Within DFT-r2SCAN, SrLu2O4 (Cmcm) (at 300 K) is found to have a lattice contribution to the thermal conductivity parallel to a of 12 W/(m·K), a lattice thermal conductivity along the b axis of 7.9 W/(m·K) and a lattice thermal conductivity along the c axis of 6.3 W/(m·K).
Within DFT-r2SCAN, Ge3SiO8 (P3221) (at 600 K) is found to have a lattice component of thermal conductivity (κl) of 2.8 W/(m·K), a monoisotopic lattice thermal conductivity of 2.8 W/(m·K), a lattice contribution to the thermal conductivity with 100 nm grains of 2.2 W/(m·K), a thermal diffusivity due to phonons of 1.0 mm²/s, a volumetric heat capacity at constant volume of 2.72 MJ/(m³ K) and a heat-capacity-weighted anharmonic linewidth (% of frequency) of 3.9.
Ca2BiGaO6 (P21/c) (at 600 K) was studied in DFT-r2SCAN, where its lattice component of thermal conductivity (κl) equals 2.2 W/(m·K), its monoisotopic lattice thermal conductivity equals 2.2 W/(m·K), its lattice contribution to the thermal conductivity with 100 nm grains equals 2.0 W/(m·K), its thermal diffusivity due to phonons equals 0.69 mm²/s, its volumetric heat capacity at constant volume equals 3.21 MJ/(m³ K) and its heat-capacity-weighted anharmonic linewidth (% of frequency) equals 7.0.
Ba2LuFeO6 (Fm-3m) (at 300 K) was studied in r²SCAN+U, where its lattice component of thermal conductivity (κl) equals 7.4 W/(m·K), its monoisotopic lattice thermal conductivity equals 7.5 W/(m·K), its lattice contribution to the thermal conductivity with 100 nm grains equals 4.6 W/(m·K), its thermal diffusivity due to phonons equals 2.9 mm²/s, its volumetric heat capacity at constant volume equals 2.55 MJ/(m³ K) and its heat-capacity-weighted anharmonic linewidth (% of frequency) equals 1.7.
Within DFT-r2SCAN, La(CN2)F (P21/m) (at 300 K) is found to have a lattice contribution to the thermal conductivity parallel to a of 3.1 W/(m·K), a lattice thermal conductivity along the b axis of 3.4 W/(m·K) and a lattice thermal conductivity along the c axis of 3.5 W/(m·K).
La2MgZnS5 (Cmc21) (at 300 K) was studied in DFT-r2SCAN, where its lattice contribution to the thermal conductivity parallel to a equals 3.3 W/(m·K), its lattice thermal conductivity along the b axis equals 2.0 W/(m·K) and its lattice thermal conductivity along the c axis equals 2.0 W/(m·K).
Within DFT-r2SCAN, Ca3AlP3 (Cmce) (at 600 K) is found to have a lattice component of thermal conductivity (κl) of 1.6 W/(m·K), a monoisotopic lattice thermal conductivity of 1.6 W/(m·K), a lattice contribution to the thermal conductivity with 100 nm grains of 1.3 W/(m·K), a thermal diffusivity due to phonons of 0.95 mm²/s, a volumetric heat capacity at constant volume of 1.72 MJ/(m³ K) and a heat-capacity-weighted anharmonic linewidth (% of frequency) of 4.3.
Cu2ScGaO4 (P-3m1) (at 600 K) was studied in DFT-r2SCAN, where its lattice component of thermal conductivity (κl) equals 7.5 W/(m·K), its monoisotopic lattice thermal conductivity equals 7.6 W/(m·K), its lattice contribution to the thermal conductivity with 100 nm grains equals 5.5 W/(m·K), its thermal diffusivity due to phonons equals 2.3 mm²/s, its volumetric heat capacity at constant volume equals 3.27 MJ/(m³ K) and its heat-capacity-weighted anharmonic linewidth (% of frequency) equals 5.1.
YScS3 (Pnma) (at 600 K) was studied in DFT-r2SCAN, where its lattice contribution to the thermal conductivity parallel to a equals 1.4 W/(m·K), its lattice thermal conductivity along the b axis equals 1.3 W/(m·K) and its lattice thermal conductivity along the c axis equals 1.1 W/(m·K).
Lu6IrO12 (R-3) (at 300 K) was studied in DFT-r2SCAN, where its lattice contribution to the thermal conductivity parallel to a equals 3.7 W/(m·K), its lattice thermal conductivity along the b axis equals 3.7 W/(m·K) and its lattice thermal conductivity along the c axis equals 4.9 W/(m·K).
Zn2P2S7 (C2) (at 600 K) was studied in DFT-r2SCAN, where its lattice component of thermal conductivity (κl) equals 2.3 W/(m·K), its monoisotopic lattice thermal conductivity equals 2.3 W/(m·K), its lattice contribution to the thermal conductivity with 100 nm grains equals 1.6 W/(m·K), its thermal diffusivity due to phonons equals 1.3 mm²/s, its volumetric heat capacity at constant volume equals 1.83 MJ/(m³ K) and its heat-capacity-weighted anharmonic linewidth (% of frequency) equals 4.5.
Within r²SCAN+rVV10, Al2SnTe (I-42d) (at 600 K) is found to have a lattice contribution to the thermal conductivity parallel to a of 8.4 W/(m·K), a lattice thermal conductivity along the b axis of 8.4 W/(m·K) and a lattice thermal conductivity along the c axis of 7.3 W/(m·K).
Ba3MgRh2O9 (P63/mmc) (at 600 K) was studied in DFT-r2SCAN, where its lattice component of thermal conductivity (κl) equals 1.9 W/(m·K), its monoisotopic lattice thermal conductivity equals 1.9 W/(m·K), its lattice contribution to the thermal conductivity with 100 nm grains equals 1.7 W/(m·K), its thermal diffusivity due to phonons equals 0.67 mm²/s, its volumetric heat capacity at constant volume equals 2.89 MJ/(m³ K) and its heat-capacity-weighted anharmonic linewidth (% of frequency) equals 3.9.
LuWO4Cl (P-1) (at 600 K) was studied in DFT-r2SCAN, where its lattice contribution to the thermal conductivity parallel to a equals 1.4 W/(m·K), its lattice thermal conductivity along the b axis equals 1.6 W/(m·K) and its lattice thermal conductivity along the c axis equals 1.4 W/(m·K).
Ir3Si4 (Pnma) (at 600 K) was studied in DFT-r2SCAN (remark: metallic, and in good metals electrons carry most of the heat; the lattice part leaves out scattering by electrons, so may be too high), where its lattice contribution to the thermal conductivity parallel to a equals 3.8 W/(m·K), its lattice thermal conductivity along the b axis equals 4.6 W/(m·K) and its lattice thermal conductivity along the c axis equals 3.9 W/(m·K).
ScIn2AlO6 (R3) (at 600 K) was studied in DFT-r2SCAN, where its lattice component of thermal conductivity (κl) equals 5.0 W/(m·K), its monoisotopic lattice thermal conductivity equals 5.0 W/(m·K), its lattice contribution to the thermal conductivity with 100 nm grains equals 3.5 W/(m·K), its thermal diffusivity due to phonons equals 1.5 mm²/s, its volumetric heat capacity at constant volume equals 3.41 MJ/(m³ K) and its heat-capacity-weighted anharmonic linewidth (% of frequency) equals 3.9.
strontium orthoborate (R-3c) (at 300 K) was studied in DFT-r2SCAN, where its lattice component of thermal conductivity (κl) equals 1.3 W/(m·K), its lattice contribution to the thermal conductivity with 100 nm grains equals 1.3 W/(m·K), its thermal diffusivity due to phonons equals 0.61 mm²/s and its volumetric heat capacity at constant volume equals 2.14 MJ/(m³ K).
CuAlTeSe (Cc) (at 300 K) was studied in DFT-r2SCAN, where its lattice component of thermal conductivity (κl) equals 6.6 W/(m·K), its monoisotopic lattice thermal conductivity equals 6.7 W/(m·K), its lattice contribution to the thermal conductivity with 100 nm grains equals 2.9 W/(m·K), its thermal diffusivity due to phonons equals 4.2 mm²/s, its volumetric heat capacity at constant volume equals 1.58 MJ/(m³ K) and its heat-capacity-weighted anharmonic linewidth (% of frequency) equals 1.6.
Within DFT-r2SCAN, CeMg2H7 (P41212) (at 300 K) is found to have a lattice contribution to the thermal conductivity parallel to a of 6.6 W/(m·K), a lattice thermal conductivity along the b axis of 6.6 W/(m·K) and a lattice thermal conductivity along the c axis of 5.2 W/(m·K).
Within DFT-r2SCAN, Ho(SeO3)F (P21/c) (at 300 K) is found to have a lattice component of thermal conductivity (κl) of 2.9 W/(m·K), a monoisotopic lattice thermal conductivity of 2.9 W/(m·K), a lattice contribution to the thermal conductivity with 100 nm grains of 2.2 W/(m·K), a thermal diffusivity due to phonons of 1.2 mm²/s, a volumetric heat capacity at constant volume of 2.47 MJ/(m³ K) and a heat-capacity-weighted anharmonic linewidth (% of frequency) of 2.2.
B-type aluminum metaphosphate (P21/c) (at 600 K) was studied in DFT-r2SCAN, where its lattice component of thermal conductivity (κl) equals 2.0 W/(m·K), its monoisotopic lattice thermal conductivity equals 2.0 W/(m·K), its lattice contribution to the thermal conductivity with 100 nm grains equals 1.7 W/(m·K), its thermal diffusivity due to phonons equals 0.80 mm²/s, its volumetric heat capacity at constant volume equals 2.44 MJ/(m³ K) and its heat-capacity-weighted anharmonic linewidth (% of frequency) equals 4.1.
BaPtGeO6 (P312) (at 300 K) was studied in DFT-r2SCAN, where its lattice component of thermal conductivity (κl) equals 4.7 W/(m·K), its monoisotopic lattice thermal conductivity equals 4.7 W/(m·K), its lattice contribution to the thermal conductivity with 100 nm grains equals 3.5 W/(m·K), its thermal diffusivity due to phonons equals 2.2 mm²/s, its volumetric heat capacity at constant volume equals 2.16 MJ/(m³ K) and its heat-capacity-weighted anharmonic linewidth (% of frequency) equals 1.7.
Within r²SCAN+rVV10, Rb2PoSe4 (C2/m) (at 300 K) is found to have a lattice component of thermal conductivity (κl) of 0.95 W/(m·K), a monoisotopic lattice thermal conductivity of 0.95 W/(m·K), a lattice contribution to the thermal conductivity with 100 nm grains of 0.80 W/(m·K), a thermal diffusivity due to phonons of 0.76 mm²/s, a volumetric heat capacity at constant volume of 1.24 MJ/(m³ K) and a heat-capacity-weighted anharmonic linewidth (% of frequency) of 3.1.
MnAuO3 (P21/m) (at 300 K) was studied in r²SCAN+U, where its lattice contribution to the thermal conductivity parallel to a equals 15 W/(m·K), its lattice thermal conductivity along the b axis equals 35 W/(m·K) and its lattice thermal conductivity along the c axis equals 21 W/(m·K).